| Formula | Space group | System | Theory | Remark | Result |
|---|---|---|---|---|---|
| P63/mmc Ti2AlN(0001) on Pnnm RuP2(001) | - | - | r2SCAN+rVV10 | this method failed a lab check: work of separation | work of interfacial separation 5.08 J m-2 |
| dibismuth triselenide | No. 164 | at 300 kelvin | r2SCAN+rVV10 | - | median vg (heat carriers, highest-κ direction) 1.2 km s⁻¹; median phonon lifetime (heat-carrying modes, κ_max direction) 22 ps |
| RaBe3O4 | No. 190 | - | r²SCAN | - | computed SOC-corrected minimum direct gap 4.43 eV |
| ZrTa2Fe3 | No. 123 | spin polarization neglected | r2SCAN+SOC | - | density of states within about 0.4 eV of the Fermi energy 1.029 states/eV per atom |